Formula & Space group & Theory & Result \\
\hline
WCu$_{3}$ & P6$_{3}$/mmc, hexagonal & r2SCAN & unit cell volume 100.7 Å³; number of atoms in the cell 8 \\
Pt$_{3}$AuSb$_{8}$ & R$\bar{3}$, rhombohedral & PET-OMat-S (machine-learned potential) & unit cell volume (hexagonal axes) 867.9 Å³; number of atoms in the cell 36 \\